Computed values

Q: What does r2SCAN+rVV10 give for Fm-3m Ni(111) on R-3m AgScO2(0001)?
A: The shortest film–substrate distance is 2.50 Å and the dipole-induced potential shift at the interface is 1.07 eV.

Task: estimate the r2SCAN+rVV10 result for tetragonal Nb₃Si₂ (100) on top of wurtzite-stannite Cu₂CdSiSe₄ (110).
Answer: shortest film–substrate distance 2.25 Å and dipole-induced potential shift at the interface -0.971 eV

Task: estimate the r2SCAN+rVV10 result for trigonal Ag₂F (011̄1) on top of monoclinic Ga₂O₃ (100), coincidence cell 2.
Answer: shortest film–substrate distance 1.95 Å and dipole-induced potential shift at the interface 0.0381 eV

Task: estimate the r2SCAN+rVV10 result for I41md NbAs(001) on F-43m BAs(110).
Answer: shortest film–substrate distance 2.16 Å

Task: estimate the r2SCAN+rVV10 result for SiO₂ (100) [P4₁2₁2] on top of tetragonal Ba₂ZnN₂ (001).
Answer: shortest film–substrate distance 1.64 Å

Task: estimate the r2SCAN+rVV10 result for Fm-3m Ir(100) on I4mm BaSrTi2O6(110) [perovskite (100)].
Answer: shortest film–substrate distance 2.04 Å and dipole-induced potential shift at the interface 1.17 eV

Task: estimate the r2SCAN+rVV10 result for rhombohedral Bi₄Se₃ (0001) on top of trigonal CaMg₂N₂ (0001).
Answer: shortest film–substrate distance 2.74 Å and dipole-induced potential shift at the interface 1.52 eV

Task: estimate the r2SCAN+rVV10 result for face-centered cubic Al (111) on top of rhombohedral Bi₂Te₃ (0001).
Answer: shortest film–substrate distance 2.86 Å

Task: estimate the r2SCAN+rVV10 result for orthorhombic MoP₂ (010) on top of hexagonal AlN (112̄0), coincidence cell 2.
Answer: shortest film–substrate distance 1.71 Å and dipole-induced potential shift at the interface 1.21 eV

Q: What does r2SCAN+rVV10 give for B1 MgO (100) on top of cubic CoAl₂O₄ (100)?
A: The shortest film–substrate distance is 1.84 Å and the dipole-induced potential shift at the interface is -1.86 eV.

Task: estimate the r2SCAN+rVV10 result for Fm-3m Al(100) on Pnma Sr2Sn(001).
Answer: shortest film–substrate distance 3.04 Å and dipole-induced potential shift at the interface 1.76 eV

Q: What does r2SCAN+rVV10 give for Fm-3m Ni(100) on Cmc21 Bi2SiO5(100)?
A: The shortest film–substrate distance is 1.94 Å.

Q: What does r2SCAN+rVV10 give for rhombohedral CuGaO₂ (011̄2) on top of orthorhombic Sr₂In₂O₅ (100), coincidence cell 2?
A: The shortest film–substrate distance is 1.88 Å and the dipole-induced potential shift at the interface is 1.03 eV.

Task: estimate the r2SCAN+rVV10 result for hexagonal Sm (0001) on top of cubic KCl (100).
Answer: shortest film–substrate distance 2.94 Å and dipole-induced potential shift at the interface 1.84 eV

Q: What does r2SCAN+rVV10 give for hexagonal Zr₅Al₃C (101̄0) on top of cubic GaP (100)?
A: The shortest film–substrate distance is 2.40 Å and the dipole-induced potential shift at the interface is 0.489 eV.

Q: What does r2SCAN+rVV10 give for orthorhombic TiSi (001) on top of orthorhombic BaZnOS (010)?
A: The shortest film–substrate distance is 2.40 Å and the dipole-induced potential shift at the interface is 0.41 eV.

Q: What does r2SCAN+rVV10 give for hexagonal Zn (0001) on top of cubic GaP (111)B?
A: The shortest film–substrate distance is 2.24 Å and the dipole-induced potential shift at the interface is -0.516 eV.

Q: What does r2SCAN+rVV10 give for body-centered cubic Nb (110) on top of cubic AlP (110)?
A: The shortest film–substrate distance is 2.43 Å and the dipole-induced potential shift at the interface is 0.19 eV.

Task: estimate the r2SCAN+rVV10 result for SiO₂ (001) [P4₁2₁2] on top of cubic SrSe (100).
Answer: shortest film–substrate distance 2.24 Å

Q: What does r2SCAN+rVV10 give for trigonal Ta₂C (0001) on top of orthorhombic Si₂N₂O (110)?
A: The shortest film–substrate distance is 2.06 Å and the dipole-induced potential shift at the interface is 0.856 eV.

Q: What does r2SCAN+rVV10 give for face-centered cubic Pt (110) on top of cubic BP (110)?
A: The shortest film–substrate distance is 2.11 Å and the dipole-induced potential shift at the interface is -0.0523 eV.

Q: What does r2SCAN+rVV10 give for hexagonal Ti (101̄0) on top of cubic PbS (100)?
A: The shortest film–substrate distance is 2.35 Å.

Task: estimate the r2SCAN+rVV10 result for cubic InAs (110) on top of cuprite Cu₂O (110).
Answer: shortest film–substrate distance 2.28 Å

Q: What does r2SCAN+rVV10 give for I-42d AgGaS2(101) on Fd-3m Si(111), fit 2?
A: The shortest film–substrate distance is 2.23 Å.